* C₃H₉O₃NS (P2₁2₁2₁, No. 19): r²SCAN+D4 volume of the unit cell (68 atoms) 567.8 Å³
* MgHg₂Te₃ (I-4m2, No. 119): r2SCAN unit cell volume 419.0 Å³, number of formula units Z 2
* MgMo₃S₄ (P-1, No. 2): r²SCAN+rVV10 unit cell volume 280.2 Å³, number of atoms in the cell 16, volume per atom 17.51 Å³
* sodium niobate (NaNbO₃) (R3m, No. 160): PBE+D3(BJ)-ATM+SOC unit cell volume (hexagonal axes) 188.1 Å³, number of formula units Z 3
* TaCo6Zn (Fm-3m): r2SCAN unit-cell volume 376.6 Å³, number of atoms in the cell 32, volume per atom 11.77 Å³
* RuCu₂Al₂ (P3m1, No. 156): r2SCAN unit cell volume 71.76 Å³, number of atoms in the cell 5, volume per atom 14.35 Å³
* BaCu₂S₂ (I4/mmm, No. 139): PBEsol volume of the unit cell 182.7 Å³, number of atoms in the cell 10
* Ba₂Ru₂ZnSb₄ (Pm, No. 6): r2SCAN volume of the unit cell (Z = 8) 1964 Å³, volume per atom 27.28 Å³
* B2 MgAg (Pm-3m): PBEsol conventional cell volume 35.30 Å³, number of atoms in the cell 2
* In₂Al₃As₂Sb₃ (R3m, No. 160): r²SCAN+SOC unit cell volume (hexagonal axes, 30 atoms) 869.7 Å³
* NbWTiO₉ (P3m1, No. 156): r2SCAN (remark: doubtful) cell volume V 173.0 Å³, number of atoms in the cell 12
* Ba₆Ni₃O₁₀ (Imm2, No. 44): r2SCAN unit cell volume (38 atoms) 609.9 Å³
* Al₂PSb (R3m, No. 160): PET-OMAD-S (machine-learned potential) unit cell volume (hexagonal axes) 587.3 Å³, number of formula units Z 6
* ZnGa2Se2 (R-3m): PET-OMat-S (machine-learned potential) cell volume (hexagonal axes, 15 atoms) 429.6 Å³
* Co4H (P63/mmc): r2SCAN cell volume V (10 atoms) 88.80 Å³, volume per atom 8.880 Å³
* Zr4NbC3N2 (Imm2): PBEsol volume of the conventional unit cell (20 atoms) 240.5 Å³